Calculated properties

r²SCAN run on AuCoBa2 in R3m, no. 160 finished: unit-cell volume (hexagonal axes, 12 atoms) = 448.4 Å³
r²SCAN run on InPd4Y2Si3 in P-4m2, no. 115 finished: volume of the conventional unit cell (Z = 1) = 181.0 Å³
r²SCAN run on CdNiBa2 in R3m, no. 160 finished: cell volume (hexagonal axes) = 473.2 Å³, number of formula units Z = 3
PET-OMat-S (machine-learned potential) run on Hf2Nb2Al3 in P6/mmm finished: unit cell volume (Z = 1) = 125.9 Å³, volume per atom = 17.99 Å³
r²SCAN run on Y3Au4Sn4 in Immm finished: volume of the conventional unit cell (22 atoms) = 507.3 Å³
revPBE+D3 run on selenium tetrachloride (SeCl4) in C2/c, no. 15 finished: unit cell volume = 2160 Å³, number of formula units Z = 16, volume per atom = 27.00 Å³
r²SCAN+U run on Mo3K7O13 in P1, no. 1 finished: unit cell volume (23 atoms) = 432.4 Å³, volume per atom = 18.80 Å³
r²SCAN run on Zn2Pd2Sr in I4/mmm, no. 139 finished: unit-cell volume (Z = 2) = 199.1 Å³